Task: estimate the OFR2 result for the Ba-Cu-Ni compound BaCu₂Ni in R3m.
Answer: calculated band gap 0.0 eV

Task: estimate the HSE06 result for Al₄HgP₄Se in R3m.
Answer: calculated band gap 1.8 eV